DFT results

Calculations on Bi2MgSr2 [Cmc2_1] with r2SCAN+rVV10 yield a computed slope of the minimum direct gap vs. ln(V/V0) of -0.82 eV and a bulk modulus B of 28.6 GPa.